Calculated properties

1. In2S3 (space group C2/m): LDA unit cell volume 443.9 Å³, number of atoms in the cell 20, volume per atom 22.20 Å³
2. orthorhombic RbLa2CuS4 (space group Cmcm, no. 63): r²SCAN unit cell volume 849.0 Å³, number of atoms in the cell 32
3. orthorhombic Rb3NaO2 (space group Ibam, no. 72): PBE unit cell volume 555.6 Å³, number of formula units Z 4
4. orthorhombic Mo2IrB6 (space group Cmcm, no. 63): r²SCAN unit cell volume (Z = 4) 335.2 Å³, volume per atom 9.310 Å³
5. tetragonal YCu4Si3 (space group P4/mmm, no. 123): r²SCAN unit cell volume 119.0 Å³, number of atoms in the cell 8, volume per atom 14.87 Å³
6. orthorhombic Ti2HfVGe4Si4 (space group C222, no. 21): PBE unit cell volume 367.9 Å³, number of formula units Z 2
7. Hf2PdSb3 (space group P-4m2): r²SCAN unit cell volume (Z = 1) 132.6 Å³
8. tetragonal KLaSn2Te6 (space group P4/mmm, no. 123): PW91 unit cell volume (Z = 1) 390.6 Å³, volume per atom 39.06 Å³